Formula  Space group  Theory  Result
Ba3HfTa4O15  Pc  DFT (r2SCAN)  C44 89.3 GPa; C55 73.1 GPa; C66 77.0 GPa; C15 -6.7 GPa; C25 0.7 GPa; C35 -0.3 GPa
Bi2MnSe4  C2/m, no. 12  r²SCAN+rVV10  C44 32.8 GPa; C55 25.2 GPa; C66 11.7 GPa; C15 -7.0 GPa; C25 4.9 GPa; C35 2.2 GPa
Fe4Co8GaSi3  R-3m, no. 166  DFT (r2SCAN)  C11 412 GPa; C12 149 GPa; C13 122 GPa; C33 439 GPa; C44 106 GPa; C14 37.3 GPa
YFe3Si2  P63/mmc, no. 194  DFT (r2SCAN)  C11 259 GPa; C12 119 GPa; C13 49.5 GPa; C33 194 GPa; C44 80.1 GPa
Mg3FeRh4  Pmmm, no. 47  DFT (r2SCAN)  C44 60.8 GPa; C55 87.9 GPa; C66 87.6 GPa
BaBiO2Cl  Cmcm  DFT (r2SCAN)  C44 19.3 GPa; C55 17.0 GPa; C66 12.6 GPa
TlOsBr6  C2/c  r²SCAN+rVV10  C11 22.2 GPa; C12 13.0 GPa; C13 8.9 GPa; C22 15.4 GPa; C23 11.3 GPa; C33 27.7 GPa
Sr2InSn2  C2/m, no. 12  DFT (r2SCAN)  C46 -8.7 GPa
Pt2CuIn  I4/mmm, no. 139  DFT (r2SCAN)  C11 245 GPa; C12 160 GPa; C13 165 GPa; C33 245 GPa; C44 71.4 GPa; C66 92.2 GPa
YCrTeO6  P-31c, no. 163  r²SCAN+U  C11 304 GPa; C12 132 GPa; C13 107 GPa; C33 198 GPa; C44 86.9 GPa; C15 21.7 GPa
Bi7Ta3O18  P1  DFT (r2SCAN)  C44 44.0 GPa; C55 30.3 GPa; C66 63.4 GPa; C14 0.7 GPa; C15 15.0 GPa; C16 0.1 GPa
Ca2Mg3Ga2  C2/m  DFT (r2SCAN)  C11 64.4 GPa; C12 29.9 GPa; C13 21.6 GPa; C22 76.5 GPa; C23 27.6 GPa; C33 65.2 GPa